Calculated properties

triclinic Pt2 Se8 Sn1 Zr1 [#1], ε$_{biax}$ = +1% in the (001) plane by r²SCAN+rVV10 -> longest distance from Zr to its first shell of neighbours 2.801 Å, strain normal to the (001) plane -0.434 %